crystal; space group; method; result
monoclinic RbSr2IO6; P2_1/c, monoclinic; r²SCAN; unit cell volume (Z = 2) 325.0 Å³
rock-salt lithium bromide; Fm-3m, cubic; PET-OMAD-S (machine-learned potential); "cell volume 158.4 Å³; number of atoms in the cell 8"
rhombohedral Sc2Rh4ZnIn; R-3m, rhombohedral; HSEsol; cell volume (hexagonal axes, Z = 3) 363.4 Å³
tetragonal Ni3Pt4Cu; P4/mmm, tetragonal; CHGNet 0.3.0 (machine-learned potential); "volume of the unit cell 107.8 Å³; number of atoms in the cell 8; volume per atom 13.48 Å³"
tetragonal NiOsAl4B4; P4/m, tetragonal; r²SCAN; unit cell volume (10 atoms) 100.7 Å³
monoclinic CsMn3O6; C2/m, monoclinic; r2SCAN+U; unit cell volume (Z = 2) 310.2 Å³
tetragonal Y3Ru2In; P4/mmm, tetragonal; PBEsol; unit cell volume (6 atoms) 127.3 Å³
tetragonal NaLi2Mg2H7; I4/mmm, tetragonal; r²SCAN; "unit cell volume 245.0 Å³; number of atoms in the cell 24"
triclinic C16H20S2; P-1, triclinic; PBEsol+D3(BJ); unit cell volume (Z = 1) 318.5 Å³
trigonal SnGeTe4; P-3m1, trigonal; r2SCAN+rVV10; "unit cell volume 174.0 Å³; number of formula units Z 1"
orthorhombic Ni4AgIn; Cmmm, orthorhombic; HSE06; cell volume V (Z = 2) 156.7 Å³
Zn2SSe; Cm; PBEsol; "unit cell volume 331.5 Å³; number of formula units Z 4"
hexagonal Co4PtNi; P6/mmm, hexagonal; r²SCAN; unit cell volume (6 atoms) 70.61 Å³
trigonal NaYSnF6; P3, trigonal; r²SCAN; "unit cell volume 118.8 Å³; number of formula units Z 1; volume per atom 13.20 Å³"
orthorhombic BaPdPt2O6; Cmmm, orthorhombic; r²SCAN; "conventional cell volume (20 atoms) 258.0 Å³; volume per atom 12.90 Å³"
NOF; P212121; r2SCAN+rVV10; "volume of the unit cell 160.6 Å³; number of atoms in the cell 12"
trigonal Ta2W2S7Se; P3m1, trigonal; HSE06+D3(BJ); "unit cell volume 213.3 Å³; number of atoms in the cell 12"
cubic Mg2PdAg; Fm-3m, cubic; LDA; "cell volume V (Z = 4) 254.1 Å³; volume per atom 15.88 Å³"
trigonal calcium digermanide; P-3m1, trigonal; LDA; "unit-cell volume (Z = 1) 65.51 Å³; volume per atom 21.84 Å³"
hexagonal LaPt2B; P6_222, hexagonal; r²SCAN; unit cell volume (Z = 3) 212.9 Å³
orthorhombic NiAlO4; Pmmm, orthorhombic; MACE-MPA-0 (machine-learned potential); "conventional cell volume 110.8 Å³; number of formula units Z 2"
orthorhombic SrCoTl4; Cmcm, orthorhombic; PBE; "unit cell volume 635.3 Å³; number of formula units Z 4"
orthorhombic Co6Ga5Al; Cmmm, orthorhombic; r²SCAN; cell volume V (24 atoms) 275.0 Å³
rhombohedral Cs4NiAs2; R-3m, rhombohedral; r²SCAN; "volume of the unit cell (hexagonal axes, Z = 3) 931.6 Å³; volume per atom 44.36 Å³"
cubic NbMo; Pm-3m, cubic; r²SCAN; unit cell volume (2 atoms) 33.38 Å³
hexagonal CdAl2B6; P6/mmm, hexagonal; LDA; conventional cell volume (Z = 1) 81.71 Å³
Hf2PtSe3Te3; Cm; r2SCAN+D3(BJ); unit-cell volume (Z = 2) 482.8 Å³
cubic Li2TlAl; Fm-3m, cubic; vdW-DF2; "cell volume V 330.4 Å³; number of atoms in the cell 16; volume per atom 20.65 Å³"
trigonal LaAl2B2; P-3m1, trigonal; PET-MAD-S 1.6 (machine-learned potential); "unit cell volume 81.33 Å³; number of formula units Z 1"
Sc5TeSe5; C2/m; r²SCAN; "cell volume 504.7 Å³; number of formula units Z 2; volume per atom 22.94 Å³"
monoclinic MgZn2Te3; Cc, monoclinic; r²SCAN; "unit cell volume 725.4 Å³; number of formula units Z 4; volume per atom 30.23 Å³"
CaLaYHfCON2; P4/nmm; r²SCAN; "conventional cell volume 239.8 Å³; number of formula units Z 2"